Crystal; Symmetry; System; Theory; Result; observed
chalcopyrite ZnSnAs₂; -; -; DFT (r2SCAN); ε∞ (r2SCAN) 13.69; electronic permittivity 13 (in the basal plane)
In₄AlN₂Sb₃; R3m; -; DFT (r2SCAN); lowest zone-center optical phonon frequency (negative if imaginary) 23.37 cm⁻¹; -
Sc₄O; Cmm2; -; DFT (r2SCAN); "maximum magnetic moment on an individual atom 0.39 Bohr magnetons; saturation magnetization 0.00 T; absolute spin polarisation at the Fermi level 0.00 %; lowest energy among non-FM spin configurations, referenced to FM -5 meV per magnetic atom"; -
Ca₃Mg₄Pd₄; Immm; -; DFT (r2SCAN); "real part of the dielectric function at 633 nm -12; optical dielectric constant (imaginary part, 633 nm) 10"; -
LaAg2TeO6; P21/c; -; DFT (r2SCAN); density 7.02 g/cm³; -
BaSr₇Mn₃Ti₅O₂₄; Cm; -; r²SCAN+U; formation energy per atom -3.10 eV per atom; -
GaAl₂P₂As; I4̄m2; +4.5% [110] uniaxial strain; DFT-PBEsol; "lowest zone-center optical phonon frequency (negative if imaginary) 92.10 cm⁻¹; average lattice thermal conductivity at 300 K 35.43 W/(m·K); lattice thermal conductivity perpendicular to the c axis at 300 K 40.69 W/(m·K); isotopically pure lattice thermal conductivity κ_pure at 300 K, averaged over x, y and z 36.14 W/(m·K)"; -
Sr₂MnMoO₆; P2₁/c; -; DFT (r2SCAN); total magnetic moment per atom 0.00 Bohr magnetons per atom; -